Computed values

compound	symmetry	case	functional	remark	transition level above valence band (+1/0) [eV]	transition level below conduction band (+1/0) [eV]
Al2(CN2)3	R-3c	Al antisite on the N site (AlN)	r2SCAN with HSE06 band edges	further charges may be stable	2.94	1.23